| crystal | space group | system | theory | remark | result | expt. |
|---|---|---|---|---|---|---|
| monoclinic AlNbO4 | C2/m | Al vacancy, in the growth that favours it most | r²SCAN with HSE06 band edges | further charges may be stable | formation energy with Fermi level at valence band top (charge +2) 3.08 eV; formation energy with Fermi level at valence band top (charge +1) 4.33 eV; formation energy with Fermi level at valence band top (charge 0) 6.37 eV; formation energy with Fermi level at valence band top (charge -1) 7.96 eV; formation energy with Fermi level at valence band top (charge -2) 9.82 eV; formation energy with Fermi level at valence band top (charge -3) 12.23 eV | - |
| V₃Hf₃GeSi₂ | P-62m, #189 | - | PET-OMat-S (machine-learned potential) | - | lowest optical phonon at the zone centre (negative if imaginary) 102.3 cm⁻¹ | - |
| zinc-blende CdS | F-43m | - | hybrid DFT (HSE06) | - | calculated band gap 2.10 eV | band gap 2.5 eV (cubic, direct) |
| WSbO₄ | Pnc2, #30 | in the WBiO₄ lattice | DFT (PBEsol) | - | density of states within about 0.4 eV of the Fermi level 0.338 states/eV per atom; highest zone-centre vibration of the computed cell 911.6 cm⁻¹ | - |
| Pt₂HfY | P2₁/m, #11 | - | DFT (r2SCAN) | - | reflectance (450 nm) 42 %; reflectance (550 nm) 56 %; reflectance (633 nm) 59 %; reflectance (650 nm) 58 % | - |
| SnZrCa₂O₆ | R3, #146 | hole carriers | HSE06 + spin-orbit coupling | The holes are so heavy that they may hop rather than move in bands, which the calculation assumes | highest power factor over relaxation time (300 K) 23 ×10¹⁰ W/(m K² s); highest power factor over relaxation time (600 K) 26 ×10¹⁰ W/(m K² s); highest power factor over relaxation time (900 K) 29 ×10¹⁰ W/(m K² s) | - |
| Zn2OS | I-42d | interstitial H, in the growth that favours it most | r²SCAN with HSE06 band edges | - | formation energy with Fermi level at valence band top (charge +1) -0.45 eV; formation energy with Fermi level at valence band top (charge -1) 4.60 eV | - |
| IrPb₂AgO₆ | R3, #146 | - | DFT (r2SCAN) | - | field gradient Vzz (Ag) 5.52 ×10²¹ V/m²; field gradient's asymmetry (Ag) 0.00 | - |
| Tl₃SiTe₃ | P-1, #2 | - | r²SCAN+rVV10 | - | energy above hull 0.0 meV/atom; cohesive energy 3.08 eV/atom; density 7.29 g/cm³; formation energy with spin-orbit coupling -0.256 eV/atom | density 7.37 g/cm³ (triclinic, X-ray density from lattice parameters) |
| MoTm₂SbO₈ | Cmmm, #65 | - | r²SCAN+U | - | net moment without 4f moments 0.00 μB per formula unit | - |
| Zn₂AgBa₂ | C2/m, #12 | - | DFT (r2SCAN) | - | elastic constant (C11) 35.3 GPa; elastic constant (C12) 21.3 GPa; elastic constant (C13) 16.7 GPa; elastic constant (C22) 33.9 GPa; elastic constant (C23) 26.2 GPa; elastic constant (C33) 38.4 GPa | - |
| La4GeBi | C2/c | - | DFT (r2SCAN) | - | energy of formation -0.74 eV/atom | - |